Calculated properties

r²SCAN gives EuAgAs (space group P6$_3$/mmc, #194) (remark: doubtful) an electronic density of states near the Fermi level (within about 0.4 eV) of 1.915 states/eV per atom.
HSE06 predicts that Pd incorporated on the Ti sublattice in β-Ti$_3$Au (1 of 24 replaced) has an electronic density of states near the Fermi level (within about 0.4 eV) of 0.565 states/eV per atom.
LDA gives Sn$_2$Ge$_3$ (space group I4$_1$, #80) an electronic density of states near the Fermi level (within about 0.4 eV) of 0.060 states/eV per atom.
r2SCAN+SOC gives SrRu$_2$BGe$_2$ (space group P4/mmm, #123) an electronic density of states near the Fermi level (within about 0.4 eV) of 0.367 states/eV per atom.
PBEsol gives L1₂-ordered Pt$_3$Ag an electronic density of states near the Fermi level (within about 0.4 eV) of 0.882 states/eV per atom.
HSE06 gives a neutral Ni-on-Co antisite defect in Ru$_2$CoNi$_2$Al$_3$ (space group R3m, #160) (32 atoms per supercell) an electronic density of states near the Fermi level (within about 0.4 eV) of 0.233 states/eV per atom, a spin polarization near the Fermi level of -9.99 %, a net magnetic moment of the simulation cell (spin only) of 12.04 μB and a maximum site-projected spin moment of 2.375 μB.
r2SCAN+rVV10 gives Ga incorporated on the Si sublattice in LaAu$_6$Si$_2$ (space group P4/mmm, #123) (1 of 8 replaced) an electronic density of states near the Fermi level (within about 0.4 eV) of 0.325 states/eV per atom.
r2SCAN-L predicts that Hf substituting for Yb in YbH2O2Cl (space group P21/m) (8.33% Hf) has an electronic density of states near the Fermi level (within about 0.4 eV) of 0.085 states/eV per atom.
TM predicts that a neutral In vacancy defect (site 3 of 4) in CaLa$_2$In$_9$ (space group P4/mmm, #123) (24 atoms per supercell) has an electronic density of states near the Fermi level (within about 0.4 eV) of 0.516 states/eV per atom.
r2SCAN+D3(BJ) predicts that Pt$_4$S$_5$Te$_3$ (space group Pm, #6) (+1.5% shear, axes [100] and [010]) has an electronic density of states near the Fermi level (within about 0.4 eV) of 0.239 states/eV per atom, an energy relative to the unstrained structure of 0.924 meV per atom and a shear component of the stress tensor of 0.944 GPa.
r2SCAN+D3(BJ) predicts that NbSe$_2$ (space group P6$_3$/mmc, #194) has an electronic density of states near the Fermi level (within about 0.4 eV) of 0.603 states/eV per atom.
r²SCAN predicts that a neutral Pd vacancy defect (11-fold site) in Pd$_7$AgSe$_2$ (space group I4/mmm, #139) (30 atoms per supercell) has an electronic density of states near the Fermi level (within about 0.4 eV) of 0.629 states/eV per atom.
r²SCAN predicts that Hf$_6$PbAs$_2$ (space group P3, #143) has an electronic density of states near the Fermi level (within about 0.4 eV) of 0.471 states/eV per atom.
MS-PBEl predicts that a neutral La vacancy (15-fold site) in Mg3La4Co2 (space group P2/m) (36-atom cell) has an electronic density of states near the Fermi level (within about 0.4 eV) of 0.870 states/eV per atom.
HSE06 predicts that a neutral interstitial N atom in ScTaFe$_4$ (space group F$\bar{4}$3m, #216) (24 atoms per supercell) has an electronic density of states near the Fermi level (within about 0.4 eV) of 0.371 states/eV per atom, a spin polarization near the Fermi level of 19.65 %, a net magnetic moment of the simulation cell (spin only) of 33.27 μB and a maximum site-projected spin moment of 2.951 μB.
mBEEF gives Fe$_8$CoRhPt$_2$ (space group C2/m, #12) an electronic density of states near the Fermi level (within about 0.4 eV) of 0.646 states/eV per atom, a spin polarization near the Fermi level of -59.13 % and a maximum site-projected spin moment of 3.017 μB.
BEEF-vdW gives SrCaLa$_4$C$_2$Sn$_2$ (space group I4/mmm, #139) an electronic density of states near the Fermi level (within about 0.4 eV) of 0.373 states/eV per atom.
HSE12s gives VCrB$_4$ (space group Pmma, #51) (keeping the VWB$_4$ lattice) an electronic density of states near the Fermi level (within about 0.4 eV) of 0.189 states/eV per atom, a spin polarization near the Fermi level of 31.24 % and a maximum site-projected spin moment of 2.791 μB.
LDA gives Zr$_4$RhAg (space group Cmmm, #65) an electronic density of states near the Fermi level (within about 0.4 eV) of 0.678 states/eV per atom.
vdW-DF3-opt2 predicts that Hf$_2$TaZr$_3$GaBi$_2$ (space group Amm2, #38) has an electronic density of states near the Fermi level (within about 0.4 eV) of 0.648 states/eV per atom.
vdW-DF-C09 gives In$_5$AlP$_5$Bi (space group P3m1, #156) an electronic density of states near the Fermi level (within about 0.4 eV) of 0.142 states/eV per atom.
r2SCAN+rVV10 gives Sr2MgAu4Si3 (space group P-4m2) an electronic density of states near the Fermi level (within about 0.4 eV) of 0.363 states/eV per atom.
PBEsol+D3 predicts that AgAu (space group P4/nmm, #129) (2/2 superlattice) has an electronic density of states near the Fermi level (within about 0.4 eV) of 0.276 states/eV per atom.
PBEsol+SOC predicts that HfV (space group Pm$\bar{3}$m, #221) (AFM ↑↑↓↓) has an electronic density of states near the Fermi level (within about 0.4 eV) of 1.312 states/eV per atom, a maximum site-projected spin moment of 1.585 μB, a largest absolute orbital contribution to an atom's magnetic moment of 0.096 μB and an energy with respect to the calculation started from parallel spins of -71.85 meV per V atom.
PBEsol predicts that VPd14Ga (space group P4/mmm) has an electronic density of states near the Fermi level (within about 0.4 eV) of 1.135 states/eV per atom.
mBEEF gives Mo2Te8TiW (space group Pmm2, No. 25) (under 0.5 GPa) an electronic density of states near the Fermi level (within about 0.4 eV) of 0.452 states/eV per atom.
HSE06 predicts that Zr$_3$Ag (space group Pm$\bar{3}$n, #223) has an electronic density of states near the Fermi level (within about 0.4 eV) of 0.826 states/eV per atom.
PBEsol predicts that a neutral Al-on-W antisite in Ti2WAl (space group Fm-3m) (32-atom cell) has an electronic density of states near the Fermi level (within about 0.4 eV) of 0.610 states/eV per atom.
LDA gives Mn$_2$PdNi$_9$ (space group P4/mmm, #123) an electronic density of states near the Fermi level (within about 0.4 eV) of 1.484 states/eV per atom, a spin polarization near the Fermi level of -1.72 % and a maximum site-projected spin moment of 2.843 μB.
r2SCAN+SOC gives AuCuSn (space group Imm2, #44) an electronic density of states near the Fermi level (within about 0.4 eV) of 0.332 states/eV per atom.
r²SCAN gives Ba$_6$InGaO$_{10}$ (space group I$\bar{4}$2m, #121) ((001) biaxial strain, ε = +3%) an electronic density of states near the Fermi level (within about 0.4 eV) of 1.131 states/eV per atom, an energy relative to the unstrained structure of 9.830 meV per atom and an average in-plane stress (tensile positive) of 2.717 GPa.
HSE06 gives Co$_2$FePtNi$_4$Pd$_4$ (space group P1, #1) an electronic density of states near the Fermi level (within about 0.4 eV) of 0.294 states/eV per atom, a spin polarization near the Fermi level of -21.64 % and a maximum site-projected spin moment of 3.608 μB.